Calculated properties

Formula & Space group & System & Method & Calculated band gap with spin-orbit coupling [eV] \\
\hline
LiGdYbS3 & C2/m & - & r2SCAN & 0.00 \\
orthorhombic CoTaTe$_{5}$ & Cmcm, no. 63 & - & r2SCAN+rVV10 & 0.00 \\
tetragonal La$_{5}$Pd$_{2}$Bi & I4/mcm, no. 140 & - & r2SCAN & 0.00 \\
rhombohedral FeNi$_{6}$Pt$_{12}$ & R$\bar{3}$, no. 148 & - & r2SCAN & 0.00 \\
MoMnIrSi & F-43m & - & r2SCAN & 0.00 \\
trigonal Sc$_{3}$SnCN & P$\bar{3}$m1, no. 164 & - & r2SCAN & 0.00 \\
MgGe$_{0.125}$Ti$_{0.875}$O$_{3}$ & R$\bar{3}$, no. 148 & randomly mixed alloy & HSE06 & 5.27 \\
Zr0.75Sn0.25O2 & P21/c & random alloy & HSE06 & 5.00 \\
tetragonal Ba$_{2}$Pd$_{3}$AuSb$_{4}$ & P$\bar{4}$m2, no. 115 & - & r2SCAN+rVV10 & 0.00 \\
hexagonal UCr$_{6}$P$_{4}$ & P$\bar{6}$m2, no. 187 & - & r2SCAN & 0.00 \\
Mg5Pt2 & Ibam & - & r2SCAN & 0.00 \\
orthorhombic Y$_{3}$Pt$_{2}$Si$_{2}$ & Cmcm, no. 63 & - & r2SCAN & 0.00 \\